[r²SCAN with HSE06's shift] amorphous Al53Si35Ca12 oxide (remark: a learned potential made the glass): theoretical Tauc gap = 6.25 eV, refractive index at 633 nm = 1.600
[r²SCAN with HSE06's shift] non-crystalline Ga–Sb–Te–Se (16 at.% Ga, 25 at.% Sb, 53 at.% Te and 6 at.% Se) (remark: a learned potential made the glass; this method failed a lab check: Tauc gap, between like materials): theoretical Tauc gap = 0.832 eV
[r²SCAN with HSE06's shift] non-crystalline Al-Si-O-N (cation ratio Al:Si = 61:39, N/(N+O) = 0.28) (remark: a learned potential made the glass): theoretical Tauc gap = 5.443 eV, refractive index at 633 nm = 1.752
[r²SCAN with HSE06's shift] non-crystalline LaAlTaOx (La:Al:Ta = 53:34:13) (remark: a learned potential made the glass): theoretical Tauc gap = 5.300 eV, refractive index at 633 nm = 1.938
[r²SCAN with HSE06's shift] non-crystalline Ge–Te–Se–S (13 at.% Ge, 8 at.% Te, 53 at.% Se and 26 at.% S) (remark: a learned potential made the glass; this method failed a lab check: Tauc gap, between like materials): theoretical Tauc gap = 1.528 eV
[r²SCAN with HSE06's shift] non-crystalline Sb–Te–Se (31 at.% Sb, 62 at.% Te and 7 at.% Se) (remark: a learned potential made the glass; this method failed a lab check: Tauc gap, between like materials): theoretical Tauc gap = 0.589 eV
[r²SCAN with HSE06's shift] non-crystalline HfSiAlOx (Hf:Si:Al = 47:39:14) (remark: a learned potential made the glass): theoretical Tauc gap = 6.009 eV, refractive index at 633 nm = 1.790
[r²SCAN with HSE06's shift] amorphous Hf40Si32Al28 oxide (remark: a learned potential made the glass): theoretical Tauc gap = 5.862 eV, refractive index at 633 nm = 1.806